First-principles data

When Ca$_{5}$SnS$_{6}$ in #12 is calculated with r2SCAN, the specific isochoric heat capacity c$_{v}$ at T = 298 K is 0.545 J/g·K.